orthorhombic Sr2ScInTe5 in Cmc21, No. 36 by r2SCAN+rVV10 => gap slope with pressure -12.2 meV/GPa, calculated gap slope with log volume 0.43 eV, calculated least direct gap slope with log volume -1.06 eV, hydrostatic bulk modulus 35.6 GPa
monoclinic cuprous tetrafluoroborate (CuBF4) in P21/c, No. 14 by r²SCAN => gap slope with pressure -50.0 meV/GPa, calculated gap slope with log volume 0.81 eV, calculated least direct gap slope with log volume 0.76 eV, hydrostatic bulk modulus 16.2 GPa
ZnS in P3m1 by r²SCAN => gap slope with pressure 58.8 meV/GPa, calculated gap slope with log volume -4.62 eV, calculated least direct gap slope with log volume -4.62 eV, hydrostatic bulk modulus 78.6 GPa; vs experimental value: ZnS (phase not stated): pressure slope of the gap = 64 meV/GPa; ZnS (sphalerite, F-43m): bulk modulus = 77.1 GPa (298 K, adiabatic)
rhombohedral LaSc(BO3)2 in R-3, No. 148 by r²SCAN => gap slope with pressure 44.7 meV/GPa, calculated gap slope with log volume -6.12 eV, hydrostatic bulk modulus 137 GPa